At the r²SCAN+U level, LiMgBO3 [P-6] shows a conventional cell volume of 169.6 Å³ and a number of formula units Z of 3.
At the DFT-PBEsol level, fluorite-type PtSn2 shows a conventional cell volume (12 atoms) of 269.3 Å³ and a volume per atom of 22.44 Å³.
According to DFT (r2SCAN), CsNO3 [Pmmn] has a conventional cell volume (Z = 2) of 175.5 Å³.
According to DFT (LDA), Pt4TeS3 [I-42m] has a conventional cell volume of 316.7 Å³ and a number of formula units Z of 2.
At the DFT (r2SCAN) level, LaZnGe [P4/nmm] shows a conventional cell volume (Z = 2) of 145.6 Å³ and a volume per atom of 24.27 Å³.
At the DFT-PBEsol level, Sc3Al2BN6 [Cm] shows a conventional cell volume of 285.8 Å³ and a number of atoms in the cell of 24.
At the HISS level, MgCo2AsP [I4mm] shows a conventional cell volume (Z = 2) of 131.3 Å³.
At the DFT-PBEsol level, RuNbO4 [F222] shows a conventional cell volume (24 atoms) of 281.8 Å³.
According to PET-OMat-S (machine-learned potential), Fe3AlSi [Pm-3m] has a conventional cell volume of 71.75 Å³ and a number of atoms in the cell of 5.
According to PET-OMAD-S+D3(BJ) (machine-learned potential), Al4GaP2As3 [Cm] has a conventional cell volume of 424.6 Å³ and a number of formula units Z of 2.
According to DFT-PBE, Mn2N [P4/nmm] has a conventional cell volume of 59.46 Å³, a number of atoms in the cell of 6 and a volume per atom of 9.910 Å³.
At the r²SCAN-L level, TiWNi2Al4 [Pmm2] shows a conventional cell volume of 110.7 Å³, a number of atoms in the cell of 8 and a volume per atom of 13.83 Å³.
At the DFT-PBEsol level, SnGe2SiO8 [P-1] shows a conventional cell volume of 116.0 Å³, a number of atoms in the cell of 12 and a volume per atom of 9.664 Å³.
At the DFT-PBE level, MnTaO4 [Pc] shows a conventional cell volume of 133.9 Å³ and a number of formula units Z of 2.
According to DFT-PBEsol, Ca2TiNbO6 [P4/mmm] has a conventional cell volume (Z = 1) of 120.4 Å³ and a volume per atom of 12.04 Å³.
At the EAM (force field) level, TaNi5 [P-62m] shows a conventional cell volume (6 atoms) of 69.76 Å³.
At the r²SCAN+rVV10 level, RbAlSb2 [P42/ncm] shows a conventional cell volume of 572.8 Å³ and a number of formula units Z of 4.
According to DFT (r2SCAN), Au4SiO4 [P42/n] has a conventional cell volume of 267.1 Å³ and a number of formula units Z of 2.
At the DFT (r2SCAN) level, BaLa2Sc2O7 [I4/mmm] shows a conventional cell volume (24 atoms) of 348.5 Å³.
According to HISS, ScGe2 [Cmcm] has a conventional cell volume (Z = 4) of 217.6 Å³.
According to DFT (r2SCAN), TiWCoAl6 [P2] has a conventional cell volume of 132.8 Å³ and a number of formula units Z of 1.
According to PET-OMat-S (machine-learned potential), MoCr5 [C2/m] has a conventional cell volume of 148.1 Å³ and a number of atoms in the cell of 12.
According to SevenNet-l3i5+D3(BJ) (machine-learned potential), In2Ga2Se3Te [P3m1] has a conventional cell volume of 227.7 Å³ and a number of atoms in the cell of 8.
At the DFT (r2SCAN) level, Sr9Ge5 [P63/m] shows a conventional cell volume (28 atoms) of 927.4 Å³ and a volume per atom of 33.12 Å³.